Electrons in K2TiS3 in C2/c was studied in r2SCAN + SOC, where its Seebeck coefficient at 600 K (doping 1e+18 per cm³) equals -694 μV/K, its Seebeck coefficient at 600 K (doping 1e+19 per cm³) equals -496 μV/K, its Seebeck coefficient at 600 K (doping 1e+20 per cm³) equals -298 μV/K and its Seebeck coefficient at 600 K (doping 1e+21 per cm³) equals -91 μV/K.
Within r2SCAN + SOC, holes in M-Nb2O5 in I4/mmm (remark: The holes are so heavy that they may hop rather than move in bands, which the calculation assumes) is found to have a Seebeck coefficient at 600 K (doping 1e+18 per cm³) of 810 μV/K, a Seebeck coefficient at 600 K (doping 1e+19 per cm³) of 611 μV/K, a Seebeck coefficient at 600 K (doping 1e+20 per cm³) of 412 μV/K and a Seebeck coefficient at 600 K (doping 1e+21 per cm³) of 211 μV/K.
Electrons in SrBr2·H2O in Pnma was studied in r2SCAN + SOC, where its Seebeck coefficient at 600 K (doping 1e+18 per cm³) equals -440 μV/K, its Seebeck coefficient at 600 K (doping 1e+19 per cm³) equals -247 μV/K and its Seebeck coefficient at 600 K (doping 1e+20 per cm³) equals -92 μV/K.
Within r2SCAN + SOC, electrons in Mg2PN3 in Cmc21 is found to have a Seebeck coefficient at 600 K (doping 1e+18 per cm³) of -478 μV/K, a Seebeck coefficient at 600 K (doping 1e+19 per cm³) of -285 μV/K, a Seebeck coefficient at 600 K (doping 1e+20 per cm³) of -140 μV/K and a Seebeck coefficient at 600 K (doping 1e+21 per cm³) of -89 μV/K.
Conduction electrons in triclinic C4H6FKN2O6S in P-1 was studied in HSE06 + SOC (remark: The electrons are so heavy that they may hop rather than move in bands, which the calculation assumes), where its Seebeck coefficient at 600 K (doping 1e+18 per cm³) equals -762 μV/K, its Seebeck coefficient at 600 K (doping 1e+19 per cm³) equals -563 μV/K, its Seebeck coefficient at 600 K (doping 1e+20 per cm³) equals -364 μV/K and its Seebeck coefficient at 600 K (doping 1e+21 per cm³) equals -159 μV/K.
Within r2SCAN + SOC, conduction electrons in cubic ordered Hg0.25Cd0.75Te in P-43m (remark: The undoped crystal's own electrons and holes change the coefficient by 10 μV/K or more up to 10¹⁸ per cm³ at 900 K, and the second set's often at heavier doping and lower temperature too. Those values hang on the gap, and on giving electrons and holes the same relaxation time. r2SCAN usually makes a gap too narrow. HSE06 gives these bands a gap of 0.82 eV) is found to have a Seebeck coefficient at 600 K (doping 1e+18 per cm³) of -236 μV/K and a Seebeck coefficient at 600 K (doping 1e+19 per cm³) of -96 μV/K.
Within HSE06 + SOC, conduction electrons in tetragonal ordered Mg0.25Zn0.75Te in I-42m is found to have a Seebeck coefficient at 600 K (doping 1e+18 per cm³) of -346 μV/K, a Seebeck coefficient at 600 K (doping 1e+19 per cm³) of -171 μV/K and a Seebeck coefficient at 600 K (doping 1e+20 per cm³) of -99 μV/K.
P-type transport in orthorhombic VSr2N3 in Cmce was studied in r2SCAN + SOC, where its Seebeck coefficient at 600 K (doping 1e+18 per cm³) equals 685 μV/K, its Seebeck coefficient at 600 K (doping 1e+19 per cm³) equals 487 μV/K, its Seebeck coefficient at 600 K (doping 1e+20 per cm³) equals 290 μV/K and its Seebeck coefficient at 600 K (doping 1e+21 per cm³) equals 110 μV/K.